Calculated properties

tetragonal Au1 Nb1 Ru2 (P4/mmm) by DFT (r2SCAN) -> quadrupole coupling size (Ru) 40.3 MHz, highest NQR line (Ru) 11.6 MHz